1. crystalline NbTiC₂ gate electrode on a-ZrO₂, interfacial oxygen 7 nm⁻²: DFT (r2SCAN) (remark: a learned potential made the glass; this method failed its lab check) effective work function 3.890 eV